DFT results

DFT (LDA) run on ReWTe4 (P-3m1) finished: average DOS within approximately ±0.4 eV of the Fermi level = 0.555 states/eV per atom, maximum local spin moment = 0.000 μB
BEEF-vdW run on BaPt2Ga2 (P4/nmm), neutral V_Ba defect, 30-atom cell finished: average DOS within approximately ±0.4 eV of the Fermi level = 0.516 states/eV per atom
DFT-PBEsol run on Sr2AgCu3Sb4 (C222), Ba_Sr defect, 1 in 6 finished: average DOS within approximately ±0.4 eV of the Fermi level = 0.315 states/eV per atom
WC run on AgAlTe2 (Pmn2_1) finished: average DOS within approximately ±0.4 eV of the Fermi level = 0.060 states/eV per atom
r²SCAN+D3(BJ) run on AlIn5N5As (P-6m2) finished: average DOS within approximately ±0.4 eV of the Fermi level = 0.132 states/eV per atom
TASK run on Co6TiSi4 (P-6m2), at 8 GPa finished: average DOS within approximately ±0.4 eV of the Fermi level = 0.620 states/eV per atom
optB86b-vdW run on NbRhAs (Pnma) finished: average DOS within approximately ±0.4 eV of the Fermi level = 0.677 states/eV per atom
DFT-HSE06 run on MnFeIn (Pnma) (remark: doubtful: it relaxed to a cell whose proportions differ from the given one's by over 8%) finished: average DOS within approximately ±0.4 eV of the Fermi level = 0.382 states/eV per atom, spin polarisation in the vicinity of the Fermi level = -30.61 %, maximum local spin moment = 4.288 μB
DFT-r2SCAN run on Sc8TiP6 (R-3), at 1.5 GPa finished: average DOS within approximately ±0.4 eV of the Fermi level = 0.457 states/eV per atom, isotropic shear modulus μ (Hill approximation) = 48.04 GPa, VRH Young's modulus = 119.9 GPa, elastic tensor component C11 = 154.2 GPa, elastic tensor component C12 = 59.16 GPa, elastic tensor component C13 = 53.40 GPa
DFT-PBEsol run on Ni2AlB2 (Cmmm) finished: average DOS within approximately ±0.4 eV of the Fermi level = 0.252 states/eV per atom
r²SCAN+D3(BJ) run on TaPt4S7Se3 (P3m1), +2.25% shear strain between [1-100] and [0001] finished: average DOS within approximately ±0.4 eV of the Fermi level = 0.192 states/eV per atom, E_strained − E_unstrained = 0.572 meV atom⁻¹, τ_shear = 0.407 GPa
DFT-r2SCAN run on Ba3GaO5 (I4/mcm) finished: average DOS within approximately ±0.4 eV of the Fermi level = 1.041 states/eV per atom
DFT-HSE06 run on MgAu6In (P-6m2), neutral Au vacancy (site 2 of 2), 24-atom cell (remark: doubtful) finished: average DOS within approximately ±0.4 eV of the Fermi level = 0.282 states/eV per atom
DFT-PBEsol run on IrCoSi (P4/nmm) finished: average DOS within approximately ±0.4 eV of the Fermi level = 1.132 states/eV per atom
MS1 run on Hf3Co2Zn3 (P31m) finished: average DOS within approximately ±0.4 eV of the Fermi level = 0.646 states/eV per atom
DFT-HSE06 run on HfCuZn (P-6m2) finished: average DOS within approximately ±0.4 eV of the Fermi level = 0.614 states/eV per atom